Simulation summary

Formula; Method; Remark; Computed Eg (with band tails) [eV]
Si0.45La0.32Y0.12Al0.11O1.72 glass; HSE06; a learned potential made the glass; 5.703
Al0.405Si0.335La0.26O1.67 glass; HSE06; a learned potential made the glass; 5.52
silicon lanthanum oxynitride glass (Si0.87La0.13O1.245N0.46); HSE06; a learned potential made the glass; 4.871
Si0.81Al0.19Ox glass; HSE06; a learned potential made the glass; 6.011
amorphous Si65La26Ta9 oxide; HSE06; a learned potential made the glass; 5.346
Al0.59Sc0.27Ti0.09Si0.05O1.57 glass; HSE06; a learned potential made the glass; 4.670
Si0.7Y0.24Ta0.06O1.91 glass; r2SCAN; a learned potential made the glass; 4.567